DFT results

crystal & space group & functional & constant-volume heat capacity (Cv, 50 K) [J/(mol K)] & constant-volume heat capacity (Cv, 100 K) [J/(mol K)] & constant-volume heat capacity (Cv, 200 K) [J/(mol K)] & constant-volume heat capacity (Cv, 298 K) [J/(mol K)] & constant-volume heat capacity (Cv, 600 K) [J/(mol K)] & constant-volume heat capacity (Cv, 1000 K) [J/(mol K)] \\
\hline
rhombohedral sodium metathioborate (NaBS$_2$) & #167 & DFT (r2SCAN) & 27.2 & 49.2 & 69.2 & 79.2 & 92.4 & 96.8 \\
orthorhombic Ca$_2$ZnP$_2$ & #36 & DFT (r2SCAN) & 25.5 & 68.0 & 104.0 & 114.5 & 122.0 & 124.0 \\
pseudocubic Si$_3$P$_4$ & #215 & DFT (r2SCAN) & 17.5 & 56.7 & 114.8 & 141.4 & 165.2 & 170.8 \\
hexagonal Nd$_2$RhSi$_3$ & #191 & DFT (r2SCAN) & 39.6 & 84.0 & 122.4 & 135.6 & 145.8 & 148.2 \\
monoclinic Nb$_2$PdSe$_2$S$_4$ & #12 & r2SCAN+rVV10 & 45.0 & 109.8 & 179.1 & 201.6 & 218.7 & 222.3 \\
rhombohedral Ca$_3$YRhO$_6$ & #167 & DFT (r2SCAN) & 28 & 95 & 183 & 223 & 260 & 268 \\
Sr2RhIrO8 & P-1 & DFT (r2SCAN) & 44 & 104 & 186 & 232 & 278 & 292 \\
LiVO2 & C2/m & r2SCAN+U & 4.0 & 21.6 & 57.2 & 75.6 & 92.8 & 97.2 \\